compound  space group  case  theory  remark  result
Y2AgSn  Fm-3m  -  r2SCAN meta-GGA  -  density of states within about 0.2 eV of the Fermi level 0.849 states/eV per atom; mean Fermi velocity 2.726 10⁵ m/s; shear modulus (Hill average) 27.77 GPa; Young's modulus (Hill average) 73.78 GPa; elastic constant C11 92.19 GPa; elastic constant C12 61.21 GPa
Fe6InGaB  P-6  FM  AM05  -  density of states within about 0.2 eV of the Fermi level 0.772 states/eV per atom; spin polarisation near the Fermi level -52.51 %; largest spin moment on one atom 2.479 μB
SrLa2Ga3  P4/mmm  -  HSE06 hybrid DFT  -  density of states within about 0.2 eV of the Fermi level 0.417 states/eV per atom; shear modulus (Hill average) 29.42 GPa; Young's modulus (Hill average) 72.62 GPa; elastic constant C11 69.92 GPa; elastic constant C12 38.55 GPa; elastic constant C13 28.92 GPa
PtSb2  Fm-3m  -  WC  -  density of states within about 0.2 eV of the Fermi level 0.342 states/eV per atom; mean Fermi velocity 7.233 10⁵ m/s
MgLaPd2Ge  I-4m2  -  HSE06 hybrid DFT  -  density of states within about 0.2 eV of the Fermi level 0.504 states/eV per atom
BaScAu  P4/nmm  -  AM05  -  density of states within about 0.2 eV of the Fermi level 1.499 states/eV per atom
HfNi3  Pm-3m  using the HfIr3 cell parameters  SOGGA  doubtful: the average over energy may be far from the value at the Fermi level itself, and can even change the other way  density of states within about 0.2 eV of the Fermi level 0.585 states/eV per atom
Y3Si2  P4/mbm  using the Sc3Si2 cell parameters  HSE06 hybrid DFT  -  density of states within about 0.2 eV of the Fermi level 0.611 states/eV per atom
TiWAlC  P-3m1  -  DFT-LDA  -  density of states within about 0.2 eV of the Fermi level 0.333 states/eV per atom
Zr4N5  I4/m  +1.6% biaxial strain in the (001) plane, other dimensions held  DFT (PBEsol)  -  density of states within about 0.2 eV of the Fermi level 0.202 states/eV per atom; energy relative to the unstrained cell 8.379 meV/atom; mean in-plane stress, positive in tension 6.449 GPa
ZrPdCu4  F-43m  -  AM05  -  density of states within about 0.2 eV of the Fermi level 0.404 states/eV per atom
LaTiIr2Ga  I-4m2  -  MS-PBEl  -  density of states within about 0.2 eV of the Fermi level 0.779 states/eV per atom